Calculated properties

zinc-blende ZnSe, vacancy-assisted diffusion of substitutional calcium on zinc sites, -2 charge state by HSE06 (remark: The r2SCAN search in 128 sites also met a path whose top is at only about 1.3 eV) => migration barrier in all three dimensions 1.54 eV, maximum saddle-point energy of jumps in which the solute moves 0.21 eV